crystal	space group	system	method	remark	energy of substitution [eV]
Ba2NH	R3m, No. 160	carbon on the nitrogen site, substituted fraction x = 1/7	BLYP	doubtful: it includes the strain energy of another functional's geometry	3.5
intermetallic TiMo5IrAg	Pmm2, No. 25	lead on the silver site, substituted fraction x = 1/4	DFT (r2SCAN)	-	0.1
Ba2Ta2O7	Cmcm	Cs substituting for Ba (12-fold site), 1 in 8	r2SCAN+D3(BJ)	-	6.0
NaCrSe2 (sodium chromium selenide)	R3m, No. 160	chlorine on the selenium site (site 2 of 2), substituted fraction x = 1/14	SevenNet-0 (machine-learned potential)	-	-0.6